{"compound": "Bi2WO6", "space_group": "Aea2", "method": "r2SCAN", "unit cell volume (36 atoms) [Å³]": 502.2}
{"compound": "Ca2SnGeSe4", "space_group": "P2/m", "method": "PBEsol", "unit cell volume [Å³]": 200.6, "number of formula units Z": 1, "volume per atom [Å³]": 25.07}
{"compound": "SrSn2Ge2", "space_group": "P-3m1", "method": "HSE12", "unit cell volume [Å³]": 139.8, "number of formula units Z": 1}
{"compound": "CaZrIn3Sn3", "space_group": "P4mm", "method": "SevenNet-0 (machine-learned potential)", "unit cell volume (Z = 1) [Å³]": 203.0, "volume per atom [Å³]": 25.37}
{"compound": "AgZnPO4", "space_group": "I-4", "method": "r2SCAN", "unit cell volume (Z = 2) [Å³]": 198.5}
{"compound": "C30H34", "space_group": "P-1", "method": "r²SCAN+rVV10", "unit cell volume (64 atoms) [Å³]": 540.8, "volume per atom [Å³]": 8.450}
{"compound": "TiO2", "space_group": "Pnma", "method": "Buckingham (force field)", "unit cell volume (12 atoms) [Å³]": 205.2}
{"compound": "rock-salt GaN", "space_group": "Fm-3m", "method": "N12", "unit cell volume [Å³]": 73.77, "number of formula units Z": 4}